Formula & Space group & Case & Functional & Remark & Result \\
\hline
Sn$_{8}$NiSr$_{2}$ & P4/mmm, #123 & - & r2SCAN & - & interband imaginary permittivity ε″ at 3 eV 9.4; interband imaginary permittivity ε″ at 5 eV 4.5 \\
La4HgTe3 & Pm-3m & - & r2SCAN with the coupling to phonons & - & Sommerfeld constant γ from r2SCAN 16.36 mJ/(mol K²) \\
RuCu$_{3}$K$_{2}$F$_{12}$ & R$\bar{3}$m, #166 & - & r2SCAN+U & - & V$_{zz}$ at the K nucleus 0.40 ×10²¹ V/m²; EFG asymmetry parameter η at the K site 0.03; K quadrupolar coupling constant C$_{Q}$ (absolute value) 0.581 MHz; highest zero-field quadrupole resonance frequency of the K nuclei 0.291 MHz; V$_{zz}$ at the Cu nucleus -22.1 ×10²¹ V/m²; EFG asymmetry parameter η at the Cu site 0.10 \\
Pt$_{2}$La$_{5}$O$_{12}$ & C2/m, #12 & (11$\bar{2}$) face, outermost layer O, subsurface PtO$_{4}$, O and 5 La & r2SCAN & - & perpendicular relaxation of the outermost oxygen atoms away from the slab's central plane -0.09 angstrom \\
C$_{14}$H$_{16}$Sb$_{2}$S$_{6}$ & P$\bar{1}$, #2 & under an applied pressure of 4 GPa & r2SCAN+D3(BJ) & - & V/N 10.3 Å^3/atom \\
Mg$_{2}$Sr$_{3}$BaAs$_{2}$P$_{2}$ & Cm, #8 & - & r2SCAN & - & formation energy -1.24 eV per atom \\
α-Ca(BH4)2 & Fddd & - & r2SCAN & - & strongest infrared line wavenumber 2447 1/cm; intensity of the strongest infrared line 918 km/mol; total intensity of the IR-active modes 4193 km/mol; max. polar LO freq. 2482 1/cm \\
SnCd$_{30}$Se$_{21}$S$_{11}$ & Cm, #8 & - & r2SCAN & - & formation energy -0.74 eV per atom \\
AgPdSb$_{4}$ & P4/mmm, #123 & - & PBEsol & - & density of states N(E) averaged over approximately E$_{F}$ ± 0.4 eV 0.422 states/eV per atom \\
Pd$_{2}$TiZr$_{3}$ & Cmmm, #65 & - & r2SCAN & - & V/N 19.2 Å^3/atom \\
AgCoRu$_{2}$ & P3m1, #156 & (11$\bar{2}$0) face, 8.1 Å thick film & AM05 & doubtful: it includes the strain energy of another functional's geometry & surface energy per unit area 2.65 J m⁻² \\
GaPSe2S2 & P1 & - & r2SCAN & signs depend on the cell's orientation & second harmonic generation (SHG) coefficient d$_{14}$ 31.4 pm/V; second harmonic generation (SHG) coefficient d$_{31}$ -19.9 pm/V; second harmonic generation (SHG) coefficient d$_{11}$ 15.6 pm/V; second harmonic generation (SHG) coefficient d$_{32}$ 14.4 pm/V; second harmonic generation (SHG) coefficient d$_{13}$ 12.2 pm/V; second harmonic generation (SHG) coefficient d$_{16}$ -5.65 pm/V \\